Ir₂Pu in Fd3̄m, #227; r²SCAN; average QTAIM atomic volume of Pu 18.1 Å³; average QTAIM atomic volume of Ir 18.0 Å³
Co₅FeTi₄ in P4/mmm, #123; r²SCAN (remark: metallic, and in good metals electrons carry most of the heat); Pugh's ratio B/G 1.73; longitudinal wave velocity 6.53 km s⁻¹; transverse elastic wave velocity vt 3.73 km s⁻¹; average acoustic velocity 4.14 km s⁻¹; ΘD 525 K; minimum lattice thermal conductivity κ_min 1.4 W/(m·K)
NiFe₄W in F4̄3m, #216; r²SCAN; bulk modulus B 154 GPa
LiInNb3Cl9 in P-1; r2SCAN shifted to the HSE06 gap; refractive index in the long-wavelength limit 2.56; high-frequency dielectric constant ε∞ 6.58; RI at 589 nm 2.12; optical anisotropy Δn in the long-wavelength limit 0.031; 589 nm birefringence 0.069; photon energy hν at the 1 per micron onset of direct absorption 1.44 eV
FeRb₂F₅ in Pnma, #62, calculated at 300 K; r2SCAN+U; cutoff frequency for 50% of the phonon heat transport 41 1/cm; cutoff frequency for 90% of the phonon heat transport 228 1/cm
GaSc₄CSb in Cmcm, #63; r²SCAN; opaque-surface solar absorptance α_sol 52 %; daylight transmittance of a 10 nm film 34 %; width of the energy range where the principal components of Re ε differ in sign 0.00 eV; mean interband ε″ (800–2500 nm) 23
Mg2Pt3O8 in C2/m, electrons; HSE06 + SOC; thermopower S with 1e+18 carriers/cm³ at 300 K -667 uV/K; thermopower S with 1e+19 carriers/cm³ at 300 K -469 uV/K; thermopower S with 1e+20 carriers/cm³ at 300 K -277 uV/K; thermopower S with 1e+21 carriers/cm³ at 300 K -109 uV/K
AlPdHf₄ in I422, #97; mBEEF; theoretical band-gap energy 0.00 eV